r2SCAN+rVV10 run on rhombohedral Li₂GeTeO₆ (space group R3) finished: net moment = 0.00 μB per formula unit